1. Rb₃B₁₂H₁₂I (R3̄m): r²SCAN EFG tensor eigenvalue Vzz for Rb -3.56 ×10²¹ V/m², (Vxx − Vyy)/Vzz at the Rb site 0.30, absolute value of the nuclear quadrupole coupling constant of rubidium 11.5 MHz, highest Rb NQR frequency 5.83 MHz, EFG tensor eigenvalue Vzz for I -2.84 ×10²¹ V/m², (Vxx − Vyy)/Vzz at the I site 0.00
2. Sn₂BeMgAs₄ (I4̄): r2SCAN+rVV10 elastic modulus c16 -1.0 GPa
3. PaCe₂Tl₂S₆ (C2/m): r2SCAN+rVV10 average volume per atom 30.0 A^3/atom
4. Rb2Pd3Se4 (Fddd), F on Se's site: r2SCAN+rVV10 with HSE06 band edges full width at half maximum of the emission band at room temperature for electron capture at charge +1 0.28 eV
5. PdNi₃Ge₄ (P2₁/m): r²SCAN incompressibility 146 GPa
6. SnBaF₆ (Fm3̄m): r²SCAN unit cell dimension a 9.119 Å, calculated density 3.242 g/cm³, average nearest-neighbor distance ⟨dNN⟩ 2.049 Å, minimum first-shell coordination distance d_min of Ba 2.587 Å, maximum first-shell bond length around barium 2.587 Å
7. Ba2CuReO6 (R-3m): r²SCAN E above hull 26 meV per atom, cohesion energy 5.51 eV atom⁻¹, calculated density 7.39 g/cm³, formation enthalpy with spin-orbit coupling -2.246 eV atom⁻¹
8. Lu₂CaO₄ (P2/m): HSE calculated band gap 4.60 eV
9. Pd4ZnCuAl2 (Cmmm): HSE D(E) averaged from about 0.4 eV below to about 0.4 eV above EF 0.272 states/eV per atom, maximum zone-centre vibrational frequency of the computational cell 286.6 cm^-1, excess enthalpy over a mechanical mixture of I4/mmm Pd₂CuAl and I4/mmm Pd₂ZnAl 5.547 meV per atom
10. K₅Ce₂(SO₄)₆·H₂O (Cc): r2SCAN+U n(K 3p) per atom summed over filled states 6.0, centre of gravity of the occupied K 3p states with respect to the Fermi energy -11.77 eV, n(Ce 5d) per atom summed over filled states 1.2, centre of gravity of the occupied Ce 5d states with respect to the Fermi energy -5.23 eV, n(Ce 4f) per atom summed over filled states 0.8
11. Ga₃Ir₄Mg (R3̄m): r²SCAN DOS at EF 0.14 per eV per atom
12. Al₃CuMoNb (R3m): LAK (remark: doubtful: it includes the strain energy of another functional's geometry) formation enthalpy -0.41 eV atom⁻¹
13. Sn₃SeS₂ (P3̄m1): r2SCAN + spin-orbit coupling (remark: The undoped crystal's own electrons and holes change the coefficient by 10 μV/K or more up to 10¹⁹ per cm³ at 300 K, up to 10²⁰ at 600 K and up to 10²⁰ at 900 K, and the second set's often at heavier doping and lower temperature too. Those values, of which some even have their sign reversed, hang on the gap, and on giving electrons and holes the same relaxation time. r2SCAN usually makes a gap too narrow. HSE06 gives these bands a gap of 0.16 eV) a-axis electrical conductivity per relaxation time σ/τ of the undoped material at room temperature 0.59 ×10¹⁸ per Ω m s, a-axis electrical conductivity per relaxation time σ/τ of the undoped material at 600 K 5.6 ×10¹⁸ per Ω m s, a-axis electrical conductivity per relaxation time σ/τ of the undoped material at 900 K 14 ×10¹⁸ per Ω m s, ratio of c-axis electrical conductivity to relaxation time at 900 K without doping 14 ×10¹⁸ per Ω m s
14. Pt₁₂VNbTi₂ (I4/mmm): MACE-MPA-0 (machine-learned potential) shear sound speed (polycrystalline) 2.492 km s⁻¹, ΘD (elastic) 333.2 K
15. schafarzikite (FeSb₂O₄): HSE calculated band gap 1.95 eV
16. orthorhombic Ba₂SiO₄, fluorine substituting for oxygen, 4c site (0.19, 0.25, 0.43): r2SCAN with HSE06 band edges ZPL energy for hole capture by the -1 charge state 4.64 eV, relaxation energy E_rel (hole capture, initial charge -1) 1.31 eV, ⟨ħω⟩ (h⁺ capture, initial q = -1) 70 meV, lower bound on the electron–phonon coupling strength (Huang–Rhys S) for hole capture at defect charge -1 18.6, classical NMP hole-capture barrier (initial charge state -1) 2.12 eV, vertical emission energy for radiative hole capture by the -1 state 3.33 eV
17. Ga₂InN₃ (I4̄m2), +1.5% [001] uniaxial strain: r²SCAN strain averaged over the two transverse directions -0.548 %
18. interface between sodium and diamond(111): r²SCAN interface energy 4.66 J/m²
19. Al2Te2O7 (C2/c): HSE calculated band gap 4.23 eV
20. MgCsH₃ (P6₃/mmc): r²SCAN average volume per atom 17.0 A^3/atom
21. AgZnPO4 (P21/c), Cl on O's site, site 4e at 0.07 0.12 0.19, in the growth that favours it most: r2SCAN with HSE06 band edges E_form (EF at midgap) 2.53 eV
22. CsNdP4O12 (P21/c): r²SCAN first-neighbor distance r(P–O) 1.48 Å, first-neighbor distance r(Nd–O) 2.39 Å, first-neighbor distance r(Cs–O) 3.08 Å
23. ZrBaAs₂ (R3m): r2SCAN+rVV10 absolute value of the nuclear quadrupole coupling constant of zirconium 11.2 MHz, highest Zr NQR frequency 3.35 MHz
24. (010)-oriented Ag₂ThBa₂Se₅ surface (C2/m), 4.3 Å slab: r²SCAN valence band maximum below the vacuum level 4.99 eV
25. Tl₄SiS₄ (Cc): r²SCAN formation enthalpy -0.64 eV atom⁻¹
26. Zr4InSn (P4/mcc): r²SCAN average volume per atom 23.0 A^3/atom
27. Zn2GeSiAs4 (I-4), electrons: HSE06 + spin-orbit coupling maximum power factor per unit relaxation time (PF/τ) at room temperature 9.0 ×10¹⁰ W/(m K² s), maximum power factor per unit relaxation time (PF/τ) at 600 K 34 ×10¹⁰ W/(m K² s), maximum power factor per unit relaxation time (PF/τ) at 900 K 65 ×10¹⁰ W/(m K² s)
28. Fe3Ru4Si (I4/mmm): HSE average volume per atom 12.9 A^3/atom
29. Ca₄N₂HCl (R3̄m): GGA-PBEsol electron band mass 0.77 mₑ
30. elpasolite LaNaCs₂Br₆: r2SCAN+rVV10 shifted to the HSE06 gap zero-frequency electronic refractive index 1.73, ion-clamped dielectric constant 2.99, refractive index at a wavelength of 589 nm 1.76, Abbe number 33, direct absorption edge (α = 1 μm⁻¹) 5.59 eV, calculated blueshift of the absorption onset from the bandgap 0.08 eV
31. La5Ag2 (C2/c): r²SCAN resistivity–mean free path product along the worst axis 37.4 ×10⁻¹⁶ Ω m²
32. BaIn4Ga2 (Cmmm): r²SCAN n(Ba 5p) per atom summed over filled states 5.9, centre of gravity of the occupied Ba 5p states with respect to the Fermi energy -14.28 eV, n(In 5s) per atom summed over filled states 1.2, centre of gravity of the occupied In 5s states with respect to the Fermi energy -5.05 eV, n(In 5p) per atom summed over filled states 1.9, centre of gravity of the occupied In 5p states with respect to the Fermi energy -3.54 eV